Computed values

SevenNet-0 (machine-learned potential) run on La2Ir2Pd (C2/m, monoclinic) finished: unit cell volume = 224.1 Å³, number of atoms in the cell = 10